DFT results

| crystal | symmetry | case | functional | result |
|---|---|---|---|---|
| orthorhombic KLuMgS3 | Cmcm, #63 | - | HSE06+D3 | calculated smallest direct gap 3.97 eV; ρ 3.94 g/cm3; formation energy ΔEcp relative to the most competing phases 124 meV per atom |
| CsH | P63/mmc | - | r2SCAN+rVV10 | orientation-averaged dn/dp 47.75 10⁻³ per GPa; stress-optical constant C_max 14.8 per TPa; maximum acousto-optical figure of merit n⁶p²/(ρv³) for longitudinal sound waves 41.75 10⁻¹⁵ s³/kg; Brillouin figure (n⁷p²/ρv)_max 351.3 10⁻⁹ m² s/kg |
| tetragonal Ti4TaN5 | I4/mmm, #139 | - | r2SCAN | E_form -1.76 eV/atom |
| ScAlN2 | P-4m2 | -2.4% biaxial strain in the (001) plane, other dimensions held | PBE0 | calculated electronic band gap 4.12 eV |